[DFT-r2SCAN] Ca2Hg [Pnma, orthorhombic]: unscreened Drude plasma energy = 2.91 eV, lowest principal unscreened plasma frequency = 2.22 eV, lowest plasmon excitation energy = 7.54 eV, −ε_1/ε_2 at 633 nm = 0.87, opaque-surface solar absorptance α_sol = 34 %, VLT (10 nm film) = 41 %
[DFT-r2SCAN] BaAgZnIn2 [Imm2, orthorhombic]: optical absorption per unit volume of a small spherical particle in water between 400 and 700 nm = 20 μm²/μm³, optical absorption per unit volume of a small spherical particle in water between 700 and 1350 nm = 5.7 μm²/μm³
[HSE06+SOC] In0.5625Al0.4375P/AlAs on In0.5625Al0.4375P(001): E_v(In0.5625Al0.4375P) - E_v(AlAs) = -0.183 eV, calculated band gap of In0.5625Al0.4375P = 2.185 eV, calculated band gap of AlAs = 1.939 eV
[r2SCAN+rVV10] nickel phosphorus trisulfide (011) [C2/m, monoclinic], outermost layer S, subsurface S, NiP and S: local magnetic moment of the topmost Ni atoms = 0.08 μB